First-principles data

Li₂O in Fm3̄m by DFT (r2SCAN) -> mean on site force constant (Li) 100 N/m, mean on site force constant (O) 156 N/m
AgZnPS₄ in I4̄, conduction-band electrons by r2SCAN+SOC -> Seebeck coefficient at 300 K (doping 1e+18 per cm³) -710 μV/K, Seebeck coefficient at 300 K (doping 1e+19 per cm³) -512 μV/K, Seebeck coefficient at 300 K (doping 1e+20 per cm³) -318 μV/K, Seebeck coefficient at 300 K (doping 1e+21 per cm³) -138 μV/K
KFeNbSe₃ in P2₁/m by hybrid DFT (HSE06) -> theoretical band gap 0.68 eV
KCoMnCl₅ in C2/c by r2SCAN+U+rVV10 -> Curie Weiss temperature -124 K
MgTe in F-43m, temperature: 600, bands: hse06, carriers: electrons, doping: 19 by strained cells' stresses (r2SCAN) -> longitudinal modulus, as AMSET was given it 56 GPa
Hf3Co2 in Immm by DFT (r2SCAN) -> colour CIELAB (L*) 81, colour CIELAB (a*) 0.00, colour CIELAB (b*) 2, colour CIELAB (C*) 2
Ca₃(PO₄)₂ in R3̄m, conduction-band electrons by r2SCAN+SOC -> Seebeck coefficient at 300 K (doping 1e+18 per cm³) -636 μV/K, Seebeck coefficient at 300 K (doping 1e+19 per cm³) -438 μV/K, Seebeck coefficient at 300 K (doping 1e+20 per cm³) -242 μV/K, Seebeck coefficient at 300 K (doping 1e+21 per cm³) -78 μV/K
Y₂Au₆Ga in P3̄m1 by DFT (r2SCAN) -> nearest neighbours (Au–Ga) 2.57 Å, nearest neighbours (Y–Au) 3.06 Å
Ba2AlUS6 in Fm-3m by DFT (r2SCAN) -> energy above hull 31 meV/atom, cohesive energy 4.99 eV/atom, density 4.96 g/cm³, formation energy with spin-orbit coupling -1.909 eV/atom
CdBe₃Se₃Te in R3m by DFT (r2SCAN) -> mean electron mass 0.29 m_e
LiSnS in C2/m, wavelength: 980, thickness: 1500, diameter: 20, bias: 2, gap: HSE06, bands: hse06 by HSE06, with r2SCAN's spin-orbit correction -> theoretical band gap in the photodiode 0.91 eV
Er5Si4 in Pnma by DFT (r2SCAN) (remark: metallic, and in good metals electrons carry most of the heat) -> Debye temperature 287 K, minimum lattice thermal conductivity 0.64 W/(m K)